[r²SCAN+U] MoO(SO4) (P-1), at 300 K: cubic forces at classical thermal displacements percent of harmonic = 14
[r²SCAN+U] TaVO4 (I41md), at 600 K: cubic forces at classical thermal displacements percent of harmonic = 21, four phonon percent of heat carrying phonons scattering = 11, tunnelling percent of conductivity = 14
[r²SCAN+rVV10] BaIn2Te4 (Cccm, orthorhombic), at 300 K: cubic forces at classical thermal displacements percent of harmonic = 21, four phonon percent of heat carrying phonons scattering = 9, tunnelling percent of conductivity = 5
[r²SCAN+rVV10] Ba2Hf3S8 (C2/m, monoclinic), at 300 K: cubic forces at classical thermal displacements percent of harmonic = 18, four phonon percent of heat carrying phonons scattering = 5, tunnelling percent of conductivity = 5
[r²SCAN] ordered Ba0.75Sr0.25MgF4 (Cm, monoclinic), at 300 K: cubic forces at classical thermal displacements percent of harmonic = 19, four phonon percent of heat carrying phonons scattering = 20, tunnelling percent of conductivity = 50
[r²SCAN] scandium(III) sulfide (R-3, rhombohedral), at 600 K: cubic forces at classical thermal displacements percent of harmonic = 25, four phonon percent of heat carrying phonons scattering = 8, tunnelling percent of conductivity = 13
[r²SCAN+rVV10] BaCa5Te6 (C2/m, monoclinic), at 600 K: cubic forces at classical thermal displacements percent of harmonic = 28, four phonon percent of heat carrying phonons scattering = 14, tunnelling percent of conductivity = 11
[r²SCAN+rVV10] Rb2PdTe2 (Immm), at 300 K: cubic forces at classical thermal displacements percent of harmonic = 23, four phonon percent of heat carrying phonons scattering = 13, tunnelling percent of conductivity = 4
[r²SCAN+rVV10] NaC6O2Br4 (P2_1/c, monoclinic), at 300 K: cubic forces at classical thermal displacements percent of harmonic = 12, four phonon percent of heat carrying phonons scattering = 15, tunnelling percent of conductivity = 16
[r²SCAN+rVV10] BaTm2S4 (Pnma, orthorhombic), at 600 K: cubic forces at classical thermal displacements percent of harmonic = 25, four phonon percent of heat carrying phonons scattering = 8, tunnelling percent of conductivity = 11
[r²SCAN] Cs2NaGaF6 (R-3m, rhombohedral), at 300 K: cubic forces at classical thermal displacements percent of harmonic = 25, four phonon percent of heat carrying phonons scattering = 13, tunnelling percent of conductivity = 17
[r²SCAN+rVV10] ordered Mg0.5Hg0.5Se (Pmn2_1, orthorhombic), at 300 K: cubic forces at classical thermal displacements percent of harmonic = 26, four phonon percent of heat carrying phonons scattering = 38, tunnelling percent of conductivity = 14